According to r2SCAN+D3(BJ), trigonal Pt₂TaS₃Se₃ (P3m1) (uniaxial strain ∥ [11̄00]: -2.4%) has a mean lateral strain ε_lat of 0.944 %.
At the r2SCAN+rVV10 level, a cubic PdCu₃ (111)/cubic LaNi₂ (111) stack shows a shortest interfacial contact distance of 2.52 Å and a Φ(PdCu₃) − Φ(LaNi₂) of 1.53 eV.
At the r2SCAN+rVV10 level, cubic Ac₃NaS₄ (Pm3̄m) shows a calculated E_gap with SO coupling of 0.00 eV.
At the r2SCAN with HSE06 band edges level, Ge substituting for P in rhombohedral Cd₃Ag₂P₁₀ (R3m) (Wyckoff position 3a at (0, 0, 0.53), chemical potentials most favourable to the defect) shows a defect formation energy of the 0 charge state for E_F at the valence band edge of 0.97 eV and a defect formation energy of the -1 charge state for E_F at the valence band edge of 1.53 eV.
According to r2SCAN, monoclinic V₂ZrLi₃S₆ (C2/m) has a density of states effective mass for electrons of 13 mₑ, a N_c at 300 K of 1.1e+21 per cm³, an energy of the next same-spin conduction band above the lowest conduction band of 0.64 eV, a hole effective mass m_h* of 2.7 mₑ, a hole DOS effective mass of 2.6 mₑ and an effective valence band density of states (300 K) of 1.1e+20 per cm³.
According to r2SCAN, tetragonal AlGaSc₂C (P4/mmm) has a density of states at the Fermi level of 0.12 per eV per atom.
At the r2SCAN+rVV10 level, monoclinic AcNaI₄ (C2/m) shows an Ac–I nearest-neighbor distance of 3.21 Å and a Na–I nearest-neighbor distance of 3.22 Å.
According to r2SCAN+rVV10, trigonal Cr₆Al₄Zn₂Te₁₅ (P31m) (remark: the magnetic order is undecided) has a largest atom-resolved magnetic moment of 3.59 Bohr magnetons, a saturation magnetisation μ_0M_s of 0.34 T, a spin polarization ratio at the Fermi energy (absolute value) of 100 % and a lowest energy among non-FM spin configurations, referenced to FM of 0.0 meV per magnetic atom.
At the r2SCAN level, tetragonal Ta₅BaO₈ (P4/m) shows a reflectivity at 450 nm of 35 %, a reflectivity at 550 nm of 36 %, a reflectivity at 633 nm of 32 % and a reflectivity at 650 nm of 31 %.
According to r2SCAN, the Se 3d core level of monoclinic Sr₆Se₅S (C2/m) (reference: 2H-NbSe2, in space group 194) has a binding energy below the valence band edge of 52.41 eV, a XPS chemical shift of -0.69 eV, a core-level shift excluding final-state screening of -1.82 eV and a final-state contribution to the CLS of 1.14 eV.
At the r2SCAN+rVV10 with HSE06 band edges level, trigonal Ge₂As₂Te₅ (0001) on an indium monoselenide (0001) (P6₃/mmc) substrate shows a valence band discontinuity ΔE_v (positive if higher in Ge₂As₂Te₅) of 0.909 eV and a conduction band discontinuity ΔE_c (positive if higher in Ge₂As₂Te₅) of 0.239 eV.
According to HSE06, ZnScGaO4 (P4122) has a calculated energy band gap of 5.03 eV.